{"compound": "MgCdSe2", "space_group": "I-42d", "method": "DFT-r2SCAN", "electron band mass [m0]": 0.18}
{"compound": "rhombohedral MgPb4S2Se3", "space_group": "R3m", "method": "DFT-r2SCAN", "electron band mass [m0]": 0.26}
{"compound": "monoclinic Ag3P11", "space_group": "Cm", "method": "DFT-r2SCAN", "electron band mass [m0]": 0.62}
{"compound": "cubic Cs2TlMoBr6", "space_group": "Fm-3m", "method": "r2SCAN+U+rVV10", "electron band mass [m0]": 1.40}
{"compound": "CsTlCoCl4", "space_group": "P21/m", "method": "r2SCAN+U+rVV10", "electron band mass [m0]": 49.00}
{"compound": "theta-Al2O3", "system": "+2.4% uniaxial strain along [100]", "method": "DFT-PBEsol", "electron band mass [m0]": 0.37}
{"compound": "Cs2AgBiBr6", "space_group": "Fm-3m", "method": "DFT (LDA)", "electron band mass [m0]": 0.27}
{"compound": "tetragonal ordered Ba0.5Sr0.5Mo0.5W0.5O4", "space_group": "I-4m2", "method": "LDA+U", "electron band mass [m0]": 1.10}
{"compound": "monoclinic Rb2PbZn2S4", "space_group": "C2/m", "method": "r2SCAN+rVV10", "electron band mass [m0]": 0.51}
{"compound": "triclinic C18H10Cl2O2S2", "space_group": "P-1", "system": "at 4.5 GPa", "method": "HSE06+D3(BJ)", "remark": "doubtful", "electron band mass [m0]": 3.85}
{"compound": "tetragonal AgAl3As2Se2", "space_group": "P-4m2", "method": "DFT-r2SCAN", "electron band mass [m0]": 0.16}
{"compound": "tetragonal AgPd2F6", "space_group": "P4_2/mnm", "method": "DFT-r2SCAN", "electron band mass [m0]": 1.60}